Formula	Symmetry	Theory	Result
Br4CsHgK	P21/m	r2SCAN+rVV10	nearest neighbours (Hg–Br) 2.60 Å; nearest neighbours (K–Br) 3.25 Å; nearest neighbours (Cs–Br) 3.50 Å
Ti15VO24	P1	r2SCAN+U	nearest neighbours (Ti–O) 1.89 Å; nearest neighbours (V–O) 2.09 Å
Co2Hf5PdZr2	P4/mbm	r2SCAN	nearest neighbours (Hf–Co) 2.52 Å; nearest neighbours (Hf–Pd) 2.86 Å; nearest neighbours (Zr–Co) 2.96 Å
Na3PSSe3	R3c	r2SCAN	nearest neighbours (P–S) 2.04 Å; nearest neighbours (P–Se) 2.23 Å; nearest neighbours (Na–S) 2.83 Å
CuIn4Pt2	R-3m	r2SCAN	nearest neighbours (Pt–Cu) 2.56 Å; nearest neighbours (Pt–In) 2.71 Å
Cs5Mn2S6	C2/c	r2SCAN+rVV10	nearest neighbours (Mn–S) 2.18 Å; nearest neighbours (Cs–S) 3.33 Å
HLaSn	Cmcm	r2SCAN	nearest neighbours (La–H) 2.50 Å; nearest neighbours (Sn–Sn) 2.85 Å
CoLi4O6Po	C2	r2SCAN+U	nearest neighbours (Po–O) 2.04 Å; nearest neighbours (Co–O) 2.10 Å; nearest neighbours (Li–O) 2.10 Å
Ir2Mg2Si3	C2/m	r2SCAN	nearest neighbours (Ir–Si) 2.42 Å; nearest neighbours (Mg–Ir) 2.65 Å
As4CrNi3	P2/m	r2SCAN	nearest neighbours (Ni–As) 2.38 Å; nearest neighbours (Cr–As) 2.52 Å
CoF8Li6	Fm-3m	r2SCAN+U	nearest neighbours (Co–F) 2.00 Å; nearest neighbours (Li–F) 2.04 Å
CRuSc2Sn	P4/mmm	r2SCAN	nearest neighbours (Ru–C) 1.99 Å; nearest neighbours (Sc–C) 2.28 Å; nearest neighbours (Sc–Sn) 3.03 Å